compound; space group; system; functional; net spin moment [μB/atom]
Eu2Mg3H10; C2/m; -; DFT (r2SCAN); 0.93
Sc5SiTe5; C2/m, #12; -; DFT (r2SCAN); 0.00
La2CdSi2; P4/mbm, #127; -; r2SCAN+rVV10; 0.00
AuCuFe2O4; P-6m2, #187; -1.2% biaxial strain in the (0001) plane; DFT (r2SCAN); 1.24